Calculated properties

formula  symmetry  method  result
CaNi2O4  P2/c  r2SCAN+U  C11 225 GPa; C12 116 GPa; C13 67.4 GPa; C22 273 GPa; C23 66.6 GPa; C33 257 GPa
Dy5Ni2In4  Pbam  r2SCAN meta-GGA  C44 45.8 GPa; C55 54.4 GPa; C66 43.4 GPa
BaPdIn2  Cmcm  r2SCAN meta-GGA  C44 18.7 GPa; C55 40.2 GPa; C66 20.9 GPa
Ba4Ir3O10  P21/c  r2SCAN meta-GGA  C11 182 GPa; C12 82.4 GPa; C13 78.3 GPa; C22 165 GPa; C23 85.2 GPa; C33 158 GPa
Sc4GaSiC2  P-6m2  r2SCAN meta-GGA  C11 202 GPa; C12 62.5 GPa; C13 40.2 GPa; C33 223 GPa; C44 56.9 GPa
Ag2VO(P2O7)  P21/c  r2SCAN+U  C46 1.2 GPa
Fe3GaAl2  Pmmm  r2SCAN meta-GGA  C44 83.9 GPa; C55 88.7 GPa; C66 86.5 GPa
C28H40NiO2P2  P-1  r2SCAN+rVV10  C45 0.6 GPa; C46 3.4 GPa; C56 -1.3 GPa
RbBaSb  P63/mmc  r2SCAN+rVV10  C11 48.2 GPa; C12 21.8 GPa; C13 10.8 GPa; C33 43.9 GPa; C44 18.5 GPa
thorium selenite (Th(SeO3)2)  P21/c  r2SCAN meta-GGA  C11 134 GPa; C12 31.2 GPa; C13 24.1 GPa; C22 85.0 GPa; C23 30.4 GPa; C33 40.9 GPa
UReC2  Pnma  r2SCAN meta-GGA  C44 162 GPa; C55 162 GPa; C66 145 GPa
NbRuRhIr  Pmmm  r2SCAN meta-GGA  C11 445 GPa; C12 235 GPa; C13 226 GPa; C22 460 GPa; C23 202 GPa; C33 478 GPa
AgMoF6  P-1  r2SCAN+U  C45 -1.5 GPa; C46 -2.6 GPa; C56 -3.5 GPa
Rb3SeF7  P4/mbm  r2SCAN meta-GGA  C11 32.8 GPa; C12 25.7 GPa; C13 21.6 GPa; C33 51.2 GPa; C44 20.4 GPa; C66 16.5 GPa
C6H6AgNO3S  P21/c  r2SCAN+rVV10  C44 7.1 GPa; C55 11.2 GPa; C66 8.3 GPa; C15 9.4 GPa; C25 -1.0 GPa; C35 2.7 GPa
NaCu3F7  C2/c  r2SCAN meta-GGA  C11 146 GPa; C12 55.6 GPa; C13 67.2 GPa; C22 95.4 GPa; C23 36.8 GPa; C33 118 GPa
Ta2Ni9Sn  P4/mmm  r2SCAN meta-GGA  C11 302 GPa; C12 176 GPa; C13 169 GPa; C33 289 GPa; C44 101 GPa; C66 120 GPa
Ba8AsN4  C2/m  r2SCAN+rVV10  C44 3.7 GPa; C55 8.2 GPa; C66 8.2 GPa; C15 -1.0 GPa; C25 1.1 GPa; C35 2.6 GPa
Y5Rh15B4  P4/mmm  r2SCAN meta-GGA  C11 336 GPa; C12 107 GPa; C13 130 GPa; C33 309 GPa; C44 73.2 GPa; C66 72.6 GPa
FeV3(PO4)6  R3  r2SCAN+U and HSE06  C15 0.5 GPa
CuGeAsS  R3m  r2SCAN meta-GGA  C11 136 GPa; C12 52.5 GPa; C13 36.9 GPa; C33 162 GPa; C44 34.0 GPa; C14 -10.5 GPa
KBiP4O12  P21/c  r2SCAN meta-GGA  C46 -15.4 GPa
CuSe2Cl  P21/c  r2SCAN+rVV10  C11 65.5 GPa; C12 20.8 GPa; C13 14.5 GPa; C22 33.5 GPa; C23 13.6 GPa; C33 26.8 GPa
TiV2Mo6  C2/m  r2SCAN meta-GGA  C44 102 GPa; C55 109 GPa; C66 103 GPa; C15 -23.7 GPa; C25 33.9 GPa; C35 -17.0 GPa